Computed values

1. monoclinic CaSn(AsO4)2 (space group C2/m), n-type carriers: HSE06 + spin-orbit coupling thermoelectric power at 300 K and a carrier density of 1e+18 cm⁻³ -393 μV/K, thermoelectric power at 300 K and a carrier density of 1e+19 cm⁻³ -203 μV/K, thermoelectric power at 300 K and a carrier density of 1e+20 cm⁻³ -64 μV/K
2. monoclinic Ag2MnS3 (space group Cc): DFT (r2SCAN) principal component of the electric field gradient at the manganese site 0.76 ×10²¹ V/m², η of the EFG at Mn 0.99, magnitude of e²qQ/h at the Mn site 6.03 MHz, highest nuclear quadrupole resonance frequency of manganese 1.60 MHz
3. chalcopyrite AgGaSe2 (space group I-42d): r2SCAN and r2SCAN+rVV10 (remark: signs depend on the cell's orientation) linear electrooptic coefficient r41 (ionic term) -0.86 pm/V, linear electrooptic coefficient r63 (ionic term) -0.58 pm/V
4. cubic GaN (110)/hexagonal LiO (11-20) stack: r2SCAN+rVV10 W_sep 1.78 J m⁻², smallest cross-interface atomic separation 1.94 angstrom, interface dipole potential step ΔV 2.27 eV
5. zinc-blende GaAs (space group F-43m), Ga on As's site next to Si on As's site: hybrid DFT (HSE06) (remark: another spin is within 0.1 eV) μ_spin(q = +1) 2 μ_B
6. orthorhombic LiMg2ReN4 (space group Pmn21), at 600 K: DFT (r2SCAN) phonon frequency below which 50% of the heat is carried for a grain size of 100 nm 89 cm⁻¹, phonon frequency below which 90% of the heat is carried for a grain size of 100 nm 236 cm⁻¹
7. orthorhombic Ba3Ni3Ga8 (space group Immm): DFT (r2SCAN) Ni–Ga nearest-neighbor distance 2.36 angstrom, Ba–Ni nearest-neighbor distance 3.16 angstrom, Ba–Ga nearest-neighbor distance 3.28 angstrom
8. orthorhombic ordered Sn0.25Ge0.75O2 (space group Immm): DFT (r2SCAN) 5s orbital population per Sn atom (occupied states) 0.6, VBM-referenced center of mass of the occupied Sn 5s partial DOS -7.19 eV, 5p orbital population per Sn atom (occupied states) 0.9, VBM-referenced center of mass of the occupied Sn 5p partial DOS -4.55 eV, 4s orbital population per Ge atom (occupied states) 0.6, VBM-referenced center of mass of the occupied Ge 4s partial DOS -8.31 eV
9. PrRhSi2 (space group Cmcm), (010) surface, ending in Si over Pr: DFT (r2SCAN) scalar surface stress ½ Tr f (positive if tensile) 0.1 N/m
10. Hf4Zr3C7 (space group R3m), neutral C vacancy (site 1 of 7), 42-atom cell, from the pure elements: hybrid DFT (HSE06) (remark: doubtful: it includes the strain energy of another functional's geometry) defect formation enthalpy ΔHf 0.9 eV
11. Y5Si3/Si (100), with interfacial Au: DFT (r2SCAN) interface energy E_int 0.03 J m⁻²
12. Ba2Sr3In5Sn (space group P-6m2): DFT (r2SCAN) (remark: metallic, and in good metals electrons carry most of the heat) B/G 1.90, P-wave velocity VP 3.18 km s⁻¹, transverse wave speed cT 1.77 km s⁻¹, mean acoustic wave velocity 1.97 km s⁻¹, θD 181 K, minimum phonon thermal conductivity 0.36 W/m-K
13. hexagonal UCuGa (space group P63/mmc): DFT (r2SCAN) interband contribution to ε2 at 3 eV 19, interband contribution to ε2 at 5 eV 9.8
14. Sc4Pd5Au (space group C2/m): DFT (r2SCAN) elastic constant C44 10.0 GPa, elastic constant C55 38.7 GPa, elastic constant C66 28.6 GPa, elastic constant C15 21.1 GPa, elastic constant C25 -13.2 GPa, elastic constant C35 -16.1 GPa
15. hexagonal W3Se4S2 (space group P-6m2), F on the Se site, site 2g at 0 0 0.4: r2SCAN+rVV10 with HSE06 band edges (remark: further charges may be stable; The perfect crystal gains by a distortion that a defect or a carrier set off in another calculation, so it is probably unstable at 0 K, and these numbers are for the undistorted form) unpaired electron number in the q = +1 state 0.00, unpaired electron number in the q = 0 state 1
16. tetragonal YAgSe2 (space group P-421m), (100) slab, top layer Se, then YAg, from the bulk band edges: hybrid DFT (HSE06) E_vac − E_VBM 6.3 eV
17. hexagonal La3RhIn3Pb2 (space group P-62m): DFT (r2SCAN) 6p orbital population per Pb atom (occupied states) 2.7, barycentre of the filled part of the Pb 6p band referenced to the Fermi energy -2.18 eV
18. monoclinic LuBiMn2Si2O10 (space group C2): hybrid DFT (HSE06) calculated minimum direct band gap 3.95 eV, calculated Eg (with SOC) 3.78 eV, density 6.38 g/cm3, decomposition energy ΔEd (compound minus competing phases) 36 meV atom⁻¹
19. orthorhombic Na3VOS3 (space group Pnma): hybrid DFT (HSE06) calculated minimum direct band gap 2.96 eV, calculated Eg (with SOC) 2.85 eV
20. tetragonal ordered NaIn0.5Ga0.5S2 (space group I-4): DFT-PBEsol ΔEf -0.9 eV/atom
21. Pb2WMoO8 (space group I-4): r2SCAN+rVV10 ΔEf -2.1 eV/atom
22. monoclinic Zn2Ni3O8 (space group C2/m), at 600 K: r2SCAN+U median phonon mean free path for heat conduction 35 nm, median vg (heat carriers) 3.9 km s⁻¹, median lifetime of heat-carrying phonons 8.2 ps
23. orthorhombic CaInGaO4 (space group Cmcm): DFT (r2SCAN) electron–LO-phonon coupling constant αe 1.72, polaronic binding energy of a conduction electron 91 meV, polaron-renormalized electron effective mass 0.41 m_0, αh 5.39, E_bind of the hole polaron 322 meV, mean longitudinal optical phonon energy 52 meV
24. hexagonal ScZr2Ga6 (space group P6/mmm): DFT (r2SCAN) 3d orbital population per Sc atom (occupied states) 1.9, barycentre of the filled part of the Sc 3d band referenced to the Fermi energy -1.78 eV, 4d orbital population per Zr atom (occupied states) 3.1, barycentre of the filled part of the Zr 4d band referenced to the Fermi energy -2.04 eV, 4s orbital population per Ga atom (occupied states) 0.9, barycentre of the filled part of the Ga 4s band referenced to the Fermi energy -7.86 eV